Task: estimate the derived from Eliashberg theory (on r2SCAN's linear response, with PBEsol's spin-orbit correction) result for Zr5As2Te4 (R-3m).
Answer: thermodynamic critical field at 0 K 1 mT